Calculated properties

crystal & symmetry & case & theory & tensile surface stress averaged over directions [N/m] \\
\hline
pentatitanium trisilicide & P63/mcm & (0001) surface, a half-occupied layer of Ti termination above Ti3Si3 & DFT (r2SCAN) & 1.4 \\